{"compound": "RbSc₁₅Te₁₆", "space_group": "P3̄m1", "method": "r²SCAN+rVV10", "unit cell volume [Å³]": 844.8, "number of atoms in the cell": 32}
{"compound": "4H-germanium", "space_group": "P6₃/mmc", "method": "PBEsol", "unit cell volume (8 atoms) [Å³]": 183.9}
{"compound": "BeAlSiO₄(OH)", "space_group": "P2₁/c", "method": "PBE", "unit cell volume [Å³]": 321.8, "number of formula units Z": 4}
{"compound": "spinel CdFe2O4", "space_group": "Fd-3m", "method": "r²SCAN+U", "volume of the unit cell [Å³]": 665.8, "number of atoms in the cell": 56, "volume per atom [Å³]": 11.89}